With r²SCAN+D3(BJ), we obtain for Cs3RbNa2BiAs (P3m1) (remark: doubtful: it includes the strain energy of another functional's geometry) an E_f of -0.49 eV/atom.
Calculations on Li4AlIrO6 (C2) with r2SCAN yield a ρλ along the worst axis of 404 ×10⁻¹⁶ Ω m² and a degree of transport spin polarisation of -100 %.
Calculations on TlAuPd2 (P4/mmm) with SCAN yield a density of states within about 0.4 eV of the Fermi energy of 0.364 states/eV per atom.
Calculations on MnCuCaTe3 (P2_1/m) with r²SCAN+rVV10 yield a phonon cutoff frequency of 194 cm⁻¹, a DOS-weighted average phonon frequency ωav of 114 cm⁻¹, a θD (from mean phonon frequency) of 218 K, a largest phonon DOS gap of 0 cm⁻¹, a vibrational zero-point energy of 21.2 meV/atom and a specific heat at constant volume at 298 K of 0.269 J g⁻¹ K⁻¹.
With HSE06, we obtain for aluminum at the titanium position in Sr2TiO9P2 (Cc) (remark: further charges may be stable) a charge-state transition level (0/-1) referenced to the VBM of 1.40 eV and a charge-state transition level (0/-1) under the CBM of 3.13 eV.
As measured, ZnWO4 (P2/c) has a highest zone-centre phonon of 906.9 cm⁻¹ (wolframite, 298 K, highest Raman-active mode, Ag; infrared modes not listed, Raman spectroscopy). With SCAN, we obtain for wolframite-type zinc tungstate (remark: without LO-TO splitting) an ω_max(Γ) of 911 cm⁻¹.
With r²SCAN+rVV10, we obtain for Ba4Ge2Te5Se3 (P1) a Pugh ratio (K/G) of 2.11, a longitudinal sound velocity of 2.96 km/s, a transverse speed of sound of 1.60 km/s, an average sound velocity of 1.78 km/s, a characteristic Debye temperature Θ of 163 K and a minimum lattice thermal conductivity κ_min of 0.32 W/m·K.
Calculations on Al4La17Si9N33 (F-43m) with r2SCAN yield a computed energy gap of 2.15 eV.
Calculations on AgZn4Al7 (P-3m1) with r2SCAN yield an energy width ΔE of the hyperbolic window of 0.00 eV and an average interband ε₂ between 800 and 2500 nm of 89.
With r2SCAN, we obtain for WSnSrO6 (P-31c) an electron DOS effective mass of 1.5 m_e, a Nc at 300 K of 4.7e+19 cm^-3, an energy separation to the next conduction band of 0.00 eV, a hole effective mass of 6.5 m_e, a valence band DOS mass of 11 m_e and an effective valence band density of states (300 K) of 9.2e+20 cm^-3.
With r²SCAN with HSE06 band edges, we obtain for chlorine at the sulfur position in Rh2BaGe4S6 (Pbca) (8c site at fractional coordinates (0.0, 0.55, 0.0), growth optimized for forming this defect) a formation energy at the VBM for charge state +1 of -0.11 eV.
With r2SCAN, we obtain for ordered MgHf0.5Zr4.5 (P4/mmm) a DOS at the Fermi level of 1.09 per eV per atom.